barium digermanide [#164] was studied in SG4, where its unit cell volume equals 80.06 Å³ and its number of formula units Z equals 1. Nb₃Ru₂Mo₂ [#166] was studied in GGA-PBEsol, where its volume of the unit cell (hexagonal axes, 21 atoms) equals 327.4 Å³. Within r2SCAN+rVV10, thortveitite-type zinc pyrophosphate is found to have a unit cell volume (Z = 2) of 234.1 Å³. Within r²SCAN, Ba16ScGa7Nb8O48 [Fm-3m] is found to have a unit cell volume of 4230 Å³ and a number of atoms in the cell of 320. Within GFN1-xTB (tight binding), Nb₈Cu [#139] is found to have a unit cell volume of 332.4 Å³ and a number of formula units Z of 2. Within r2SCAN+rVV10, Pd(AsF₆)₂ [#2] is found to have a unit-cell volume of 183.8 Å³ and a number of atoms in the cell of 15. Within r²SCAN, ScInF₆ [#13] is found to have a cell volume V (Z = 2) of 242.7 Å³. Within TM, ZrMoSi [#139] is found to have a conventional cell volume (Z = 4) of 203.8 Å³.